BaHfSi3O9 (P-6c2), holes by r²SCAN + spin-orbit coupling -> thermoelectric power (TEP) at 300 K with doping of 1e+18 per cubic centimetre 703 μV/K, thermoelectric power (TEP) at 300 K with doping of 1e+19 per cubic centimetre 504 μV/K, thermoelectric power (TEP) at 300 K with doping of 1e+20 per cubic centimetre 306 μV/K, thermoelectric power (TEP) at 300 K with doping of 1e+21 per cubic centimetre 114 μV/K